Simulation summary

formula  space group  case  functional  formation energy E_f of the defect with charge -2 for a Fermi level at the top of the valence band [eV]
HP2-S2Si  No. 14  Si interstitial (Si_i), optimal growth conditions for forming the defect  r2SCAN with HSE06 band edges  9.22